We ran r2SCAN meta-GGA on samarium cobalt germanide (Sm₃Co₂Ge₃) (space group Cmcm) and found that its DOS at EF is 0.33 per eV per atom.
When Y5RuZn4 (space group P4/mmm) is calculated with r2SCAN meta-GGA, the DOS at EF is 0.78 per eV per atom.
We ran r2SCAN meta-GGA on TiPd5Au2 (space group I4/mmm) and found that its DOS at EF is 0.42 per eV per atom.
We ran r2SCAN meta-GGA on Y₈P₄S₃ (space group C2/m) and found that its DOS at EF is 0.43 per eV per atom.
We ran r2SCAN meta-GGA on barium gold aluminum germanide (BaAu₄Al₈Ge) (space group P4mm) and found that its DOS at EF is 0.27 per eV per atom.
We ran r2SCAN+rVV10 on Sr6PS4 (space group Cmcm) and found that its DOS at EF is 0.026 per eV per atom.
When La5MgAl3 (space group P63/mcm) is calculated with r2SCAN meta-GGA, the DOS at EF is 1.00 per eV per atom.
We ran r2SCAN meta-GGA on Pd3Sn2S2 (space group I213) and found that its DOS at EF is 0.35 per eV per atom.
We ran r2SCAN meta-GGA on platinum telluride (PtTe) (space group Cmcm) and found that its DOS at EF is 0.38 per eV per atom.
When the Ti-Au-In compound Ti₃Au₂In₃ (space group P6̄2m) is calculated with r2SCAN meta-GGA, the DOS at EF is 0.59 per eV per atom.
We ran r2SCAN meta-GGA on copper silicide (CuSi) (space group Immm) and found that its DOS at EF is 0.24 per eV per atom.
When nickel platinum germanide (Ni₂PtGe) (space group P4/mmm) is calculated with r2SCAN meta-GGA, the DOS at EF is 0.36 per eV per atom.
We ran r2SCAN meta-GGA on the Ca-Pd-Pt compound Ca₂Pd₂Pt (space group Immm) and found that its DOS at EF is 0.27 per eV per atom.
When palladium platinum antimonide (Pd₂Pt₈Sb) (space group C2/m) is calculated with r2SCAN meta-GGA, the DOS at EF is 1.18 per eV per atom.
We ran r2SCAN meta-GGA on the Ba-Mg-Pt-Ga compound BaMg₂PtGa (space group I4mm) and found that its DOS at EF is 0.78 per eV per atom.
We ran r2SCAN meta-GGA on the Hf-Zr-Mn compound Hf₃ZrMn₈ (space group R3m) and found that its DOS at EF is 0.61 per eV per atom.